Compound; Space group; Theory; Remark; Formation energy from the elements [eV atom⁻¹]
C12H12CoN8O2; P21/c; r2SCAN+rVV10; -; -0.04
Ti2FeCoSi; P1; r2SCAN meta-GGA; -; -0.49
TiGe; P6_3/mmc; RPA@r2SCAN; -; -0.42
Rh2BiSb; P-6m2; r2SCAN meta-GGA; -; -0.34
La4Pd2Cu5; P2/m; r2SCAN meta-GGA; -; -0.31
BaAu6Ga; R-3m; r2SCAN meta-GGA; -; -0.39
LiCu2AsS4; I-42m; r2SCAN meta-GGA; -; -0.51
ordered InP0.5As0.5; R-3m; r2SCAN+D3(BJ); doubtful: it includes the strain energy of another functional's geometry; -0.21
RbAu2F8; P-1; r2SCAN meta-GGA; -; -1.52
Mo3Co3Ni2; Pmm2; AM05; doubtful: it includes the strain energy of another functional's geometry; 0.12
InGa2AlO6; C2/c; r2SCAN meta-GGA; -; -2.30
Rb2UO2Se2; C2/m; r2SCAN+rVV10; -; -2.25